compound & space group & case & functional & remark & result & expt. \\
\hline
Cs$_2$GeLi$_2$S$_4$ & P$\bar{1}$, No. 2 & - & r2SCAN+rVV10 & - & average volume of cesium atoms by Bader partitioning 37.7 Å3; average volume of lithium atoms by Bader partitioning 3.6 Å3; average volume of germanium atoms by Bader partitioning 12.8 Å3; average volume of sulfur atoms by Bader partitioning 35.8 Å3 & - \\
CaTeO3 & P63mc & - & r2SCAN & - & formation energy -2.1 eV atom⁻¹ & CaTeO3 (phase not stated): formation enthalpy = -2.328 eV/atom \\
Si2ON2 & Cmc21 & Sc on Si's site, in the growth that favours it most & r2SCAN with HSE06 band edges & further charges may be stable & defect formation energy of the 0 charge state for E$_F$ at the valence band edge 4.40 eV; defect formation energy of the -1 charge state for E$_F$ at the valence band edge 5.79 eV; defect formation energy of the -2 charge state for E$_F$ at the valence band edge 12.59 eV & - \\
La$_8$MoO$_{24}$Sc$_7$ & P$\bar{1}$, No. 2 & - & HSE06 & - & theoretical E$_{gap}$ 3.1 eV & - \\
Ge$_4$Ni$_6$Y & P$\bar{6}$m2, No. 187 & - & r2SCAN & - & nearest-neighbour Ni–Ge distance 2.33 Å; nearest-neighbour Y–Ge distance 2.93 Å & - \\
Al$_4$Au$_5$Cu & Immm, No. 71 & - & r2SCAN & - & electric field gradient V$_{zz}$ at Cu -1.48 ×10²¹ V/m²; unsigned quadrupole coupling constant (QCC) of Cu 7.89 MHz; highest ν$_{NQR}$(Cu) 4.06 MHz & - \\
Al$_8$Ba$_3$Mg$_3$ & Immm, No. 71 & - & r2SCAN & - & elastic stiffness constant C$_{11}$ 94.9 GPa; elastic stiffness constant C$_{12}$ 33.1 GPa; elastic stiffness constant C$_{13}$ 20.2 GPa; elastic stiffness constant C$_{22}$ 72.2 GPa; elastic stiffness constant C$_{23}$ 20.8 GPa; elastic stiffness constant C$_{33}$ 81.5 GPa & - \\
CuNi$_3$O$_4$ & Cmmm, No. 65 & - & r2SCAN+U & - & magnetic moment 0.0 μ_B/atom & - \\
InO$_4$V-I & - & Hf replacing In (Hf$_\text{In}$) (site 2 of 2), 1 in 4 & LDA & doubtful: it includes the strain energy of another functional's geometry & energy of substitution -4.5 eV & - \\
Ni$_4$S$_4$Ti & I$\bar{4}$2m, No. 121 & - & r2SCAN & - & average volume of nickel atoms by Bader partitioning 12.6 Å3; average volume of titanium atoms by Bader partitioning 9.0 Å3; average volume of sulfur atoms by Bader partitioning 20.1 Å3 & - \\
InMgSc$_2$ & P4/mmm, No. 123 & - & HSE06 & - & Debye temperature derived from elastic moduli 373.6 K & - \\
O$_6$SnSrZr$_2$ & R3, No. 146 & at 4 GPa & PBEsol & - & CBM effective mass 0.75 mₑ & - \\
Y3NbAl8 & R3m & - & r2SCAN & - & bulk elastic modulus 98 GPa & - \\
CoVZr & Amm2, No. 38 & - & r2SCAN & - & formation energy -0.1 eV atom⁻¹ & - \\
ClH$_2$O$_6$RbSe$_2$Zn & P2/c, No. 13 & electrons & r2SCAN + SOC & - & peak thermoelectric power factor per relaxation time at 300 K 4.1 ×10¹⁰ W/(m K² s); peak thermoelectric power factor per relaxation time at 600 K 9.0 ×10¹⁰ W/(m K² s); peak thermoelectric power factor per relaxation time at 900 K 14 ×10¹⁰ W/(m K² s) & - \\
Zn2SSe & Pmc21 & - & PBEsol & - & minimum optical phonon frequency ω$_{min}$ at the Γ point (imaginary modes negative) 54.67 cm-1; direction-averaged lattice contribution to the thermal conductivity at 300 K 16.44 W/m·K; isotropic average of the lattice thermal conductivity tensor at 300 K in the absence of isotopic disorder 17.25 W/m·K & - \\
AuCu3Zn4 & P4/mmm & - & PBEsol & - & minimum optical phonon frequency ω$_{min}$ at the Γ point (imaginary modes negative) 82.29 cm-1 & - \\
AtOU & P4/nmm, No. 129 & - & r2SCAN+rVV10 & - & m$_e$* in the ab plane 0.90 mₑ; electron effective mass along c 2.9 mₑ & - \\
Ba$_3$Mo$_2$O$_7$ & I4/mmm, No. 139 & (100) facet, Ba$_3$Mo$_2$O$_7$-terminated, with Ba$_3$Mo$_2$O$_7$ beneath, from the bulk band edges & r2SCAN+U & - & surface ionization potential 2.8 eV & - \\
Cd$_2$HgS$_4$Zn & P$\bar{4}$2m, No. 111 & - & PBEsol & - & average volume per atom 23 Å³/atom & - \\
BaCaCu2Zn2 & P-3m1 & - & HSE06 & - & minimum optical phonon frequency ω$_{min}$ at the Γ point (imaginary modes negative) 56.84 cm-1 & - \\
BFe$_3$Pa & Pm$\bar{3}$m, No. 221 & - & r2SCAN & - & color coordinate L* 77; CIELAB red-green coordinate a* 0.00; b* (CIELAB color) -2; C* 2 & - \\
CDyK$_2$O$_7$P & P2$_1$/m, No. 11 & - & r2SCAN shifted to the HSE06 gap & 4f levels left out & threshold energy for direct absorption of 1 per micrometer 7.13 eV; theoretical absorption onset energy minus bandgap 0.89 eV; threshold energy for direct absorption of 10 per micrometer 8.04 eV; coefficient of direct absorption for 589 nm light 0.00 per μm; ideal solar cell efficiency η (thickness L = 0.5 μm, direct absorption) 0.0 % & - \\
ClCsO$_3$ & R3m, No. 160 & - & r2SCAN & - & phonon cut-off frequency ν$_{max}$ 1016 cm-1; highest zone-center longitudinal optical phonon frequency 1016 cm-1; ⟨ω$_{ph}$⟩ 349 cm-1; T$_D$ derived from the average phonon frequency 670 K; widest gap in the phonon density of states 333 cm-1; zero-point energy 65.0 meV atom⁻¹ & - \\